We ran PET-OMat-S (machine-learned potential) on ZrCr3N4 [#65] and found that its volume of the unit cell (16 atoms) is 157.0 Å³ and its volume per atom is 9.812 Å³.
We ran SevenNet-l3i5 (machine-learned potential) on GeC2Si3N8 [#6] and found that its unit cell volume is 132.5 Å³ and its number of formula units Z is 1.
When Ni4Be3Ga [#229] is calculated with DFT-PBEsol, the conventional cell volume (Z = 2) is 153.9 Å³.
When pyrite-type platinum dioxide is calculated with SevenNet-l3i5 (machine-learned potential), the conventional cell volume (Z = 4) is 124.5 Å³.